Simulation summary

| crystal | space group | theory | result |
|---|---|---|---|
| cubic Pt-Ga compound Pt3Ga7 | Im-3m, cubic | GGA-PBE | unit cell volume (Z = 4) 704.4 Å³ |
| orthorhombic CdZnSiO4 | Pnma, orthorhombic | r²SCAN | unit cell volume 334.0 Å³; number of formula units Z 4 |